Calculated properties

SrCaMgSbAs (#36), Sb monovacancy
functional: DFT-HSE06
E(+2/+1) - E$_{VBM}$: 0.46 eV
E$_{CBM}$ - E(+2/+1): 1.10 eV
E(+1/0) - E$_{VBM}$: 1.52 eV
E$_{CBM}$ - E(+1/0): 0.04 eV

Cs$_{3}$Au$_{3}$Ga (#12)
functional: DFT-r2SCAN
plasma frequency: 1.86 eV
Fermi-surface rms average of v$_{F}$: 3.50 ×10⁵ m/s
ρ$_{0}$ × λ: 56.6 ×10⁻¹⁶ Ω m²
minimum plasma energy ħω_p: 1.06 eV
largest principal plasma frequency: 2.57 eV
product of resistivity and electron mean free path along the most favourable axis: 30.4 ×10⁻¹⁶ Ω m²

Ta$_{5}$Al$_{3}$ (#12)
functional: DFT-r2SCAN
average volume per atom: 16.9 Å³/atom

TiNbMn (#74)
functional: DFT-r2SCAN
magnetic moment: 0.19 μB/atom

EuCu$_{4}$P$_{3}$ (#123)
functional: DFT-r2SCAN
saturation magnetic polarisation J$_{s}$: 0.65 T
P(E$_{F}$): 8 %

Sc$_{3}$In$_{3}$ZrSe$_{8}$ (#166), Nb dopant on a Zr site
functional: r2SCAN+rVV10 with HSE06 band edges
remark: further charges may be stable
E(-1/-2) - E$_{VBM}$: 0.20 eV
E$_{CBM}$ - E(-1/-2): 0.10 eV

Cs3Sb2I9 (P-3m1)
functional: AM05
formation energy: -0.89 eV atom⁻¹

lithium indium tungstate (#15)
functional: DFT-r2SCAN
elastic tensor component C$_{11}$: 168 GPa
elastic tensor component C$_{12}$: 57.6 GPa
elastic tensor component C$_{13}$: 70.0 GPa
elastic tensor component C$_{22}$: 141 GPa
elastic tensor component C$_{23}$: 69.4 GPa
elastic tensor component C$_{33}$: 232 GPa

AuCu5Ce (Pnma, #62)
functional: DFT-r2SCAN
magnitude of the Ce spin magnetic moment with spin-orbit coupling: 0.84 μ_B

Ho$_{3}$Cu$_{4}$Sn$_{4}$ (#12)
functional: DFT-r2SCAN
5p orbital population per Sn atom (occupied states): 3.2
occupied Sn 5p band centre relative to E$_{F}$: -2.83 eV

Ba3AlSb3 (Cmce), at 600 K
functional: r2SCAN+rVV10
median mean free path of heat-carrying phonons: 12 nm
median group velocity v$_{g}$ of the heat carriers: 1.6 km s⁻¹
median lifetime of the phonons responsible for heat conduction: 6.5 ps

Sr$_{2}$Ir$_{2}$AlSi (#99), ε$_{biax}$ = -4.5% in the (001) plane
functional: DFT-PBEsol
remark: without LO-TO splitting
maximum zone-center phonon frequency (no LO-TO splitting): 395 cm^-1